First-principles data

Q: What does r2SCAN and r2SCAN+rVV10 give for MgZnSe2 (Cm) (remark: signs depend on the cell's orientation)?
A: The r62 is 0.64 pm/V, the r13 is -0.59 pm/V, the r51 is -0.53 pm/V and the r33 is -0.48 pm/V.

Q: What does r2SCAN and r2SCAN+rVV10 give for Ga2AlAsSe3 (Cm) (remark: signs depend on the cell's orientation)?
A: The r42 is 2.39 pm/V, the r23 is 2.21 pm/V, the r31 is 2.01 pm/V, the r53 is 1.83 pm/V, the r11 is -1.14 pm/V and the r33 is -1.09 pm/V.

Q: What does r2SCAN give for SrCaLaSbO6 (Pc) (remark: signs depend on the cell's orientation)?
A: The r62 is -1.08 pm/V, the r53 is -1.03 pm/V, the r33 is -0.62 pm/V and the r21 is -0.42 pm/V.

Task: estimate the r2SCAN and r2SCAN+rVV10 result for Zn4TeSe3 (R3m) (remark: signs depend on the cell's orientation).
Answer: r33 -3.06 pm/V, r22 -2.10 pm/V, r13 1.38 pm/V and r51 1.36 pm/V

Q: What does r2SCAN and r2SCAN+rVV10 give for ZnBeTe2 (P-4m2) (remark: signs depend on the cell's orientation)?
A: The r51 is 1.64 pm/V and the r13 is 1.33 pm/V.

Task: estimate the r2SCAN result for Sr3Al3Ge2SbO14 (P321) (remark: signs depend on the cell's orientation).
Answer: r11 1.21 pm/V and r41 0.20 pm/V

Q: What does r2SCAN and r2SCAN+rVV10 give for ZnSiSb2 (I-42d) (remark: signs depend on the cell's orientation)?
A: The r63 is -3.79 pm/V and the r41 is -3.51 pm/V.

Task: estimate the r2SCAN result for Nd4O4Se3 (Amm2) (remark: signs depend on the cell's orientation).
Answer: r51 7.19 pm/V, r13 6.78 pm/V, r33 1.10 pm/V, r42 0.09 pm/V and r23 -0.06 pm/V

Q: What does r2SCAN and r2SCAN+rVV10 give for CdSbP (C2) (remark: signs depend on the cell's orientation)?
A: The r32 is -3.12 pm/V, the r52 is 1.89 pm/V, the r22 is -1.29 pm/V, the r61 is 1.20 pm/V, the r41 is 0.74 pm/V and the r63 is 0.70 pm/V.

Q: What does r2SCAN give for Ga4SnS7 (Pc) (remark: signs depend on the cell's orientation)?
A: The r33 is -11.5 pm/V, the r23 is 2.62 pm/V, the r31 is -2.50 pm/V, the r51 is 2.44 pm/V, the r11 is 1.71 pm/V and the r13 is 1.35 pm/V.

Task: estimate the r2SCAN result for SrPtTeO6 (P312) (remark: signs depend on the cell's orientation).
Answer: r22 -0.44 pm/V and r41 -0.07 pm/V

Q: What does r2SCAN and r2SCAN+rVV10 give for ScInTe3 (Cmc21) (remark: signs depend on the cell's orientation)?
A: The r33 is 3.65 pm/V, the r51 is -3.60 pm/V, the r23 is -3.36 pm/V, the r13 is -2.30 pm/V and the r42 is -1.91 pm/V.